CeAl₂ (cerium dialuminide) (Fd-3m, No. 227) by DFT-r2SCAN => reflectance (450 nm) 56 %, reflectance (550 nm) 58 %, reflectance (633 nm) 53 %, reflectance (650 nm) 54 %